{"compound": "AlCo₄Mn₂Sn", "space_group": "R-3m, no. 166", "method": "optPBE-vdW", "total magnetic moment [μB per formula unit]": 9.07}
{"compound": "La5Al12", "space_group": "Pmmm", "method": "r2SCAN", "total magnetic moment [μB per formula unit]": 0.00}
{"compound": "strontium magnesium tungstate (Sr₂MgWO₆)", "space_group": "I4/m, no. 87", "method": "r2SCAN+U", "total magnetic moment [μB per formula unit]": 0.00}
{"compound": "Bi₂MnO₆Ti", "space_group": "Pm, no. 6", "method": "r2SCAN+U", "total magnetic moment [μB per formula unit]": 0.00}
{"compound": "NbO₆RuSr₂", "space_group": "I4/m, no. 87", "method": "revPBE", "total magnetic moment [μB per formula unit]": 1.0}
{"compound": "Al₄W", "space_group": "Cm, no. 8", "method": "vdW-DF2", "total magnetic moment [μB per formula unit]": 0.00}
{"compound": "SrHgSiS4", "space_group": "Ama2", "method": "r2SCAN+rVV10", "total magnetic moment [μB per formula unit]": 0.00}
{"compound": "USbSe", "space_group": "P4/nmm", "method": "r2SCAN", "total magnetic moment [μB per formula unit]": 2.85}
{"compound": "Ba₂BrI₅Sr", "space_group": "Pm, no. 6", "method": "r2SCAN+rVV10", "total magnetic moment [μB per formula unit]": 0.00}
{"compound": "potassium tetraiodozincate (K₂ZnI₄)", "space_group": "P2₁, no. 4", "method": "r2SCAN+rVV10", "total magnetic moment [μB per formula unit]": 0.00}
{"compound": "Ge₂Pd₂U", "space_group": "I4/mmm, no. 139", "method": "LDA", "total magnetic moment [μB per formula unit]": 0.00}
{"compound": "Mg2Zn3Ge4P9", "space_group": "C2", "method": "r2SCAN", "total magnetic moment [μB per formula unit]": 0.00}
{"compound": "Na₄Tl", "space_group": "I4/m, no. 87", "method": "r2SCAN", "remark": "the magnetic order is undecided", "total magnetic moment [μB per formula unit]": 0.27}
{"compound": "LaN₂Sb", "space_group": "P2₁2₁2₁, no. 19", "method": "r2SCAN+rVV10", "total magnetic moment [μB per formula unit]": 0.00}
{"compound": "F₁₂FrHg₃Na₄", "space_group": "Im-3, no. 204", "method": "r2SCAN", "total magnetic moment [μB per formula unit]": 1.0}
{"compound": "MgO₆RhY₂", "space_group": "R3, no. 146", "method": "r2SCAN", "total magnetic moment [μB per formula unit]": 0.00}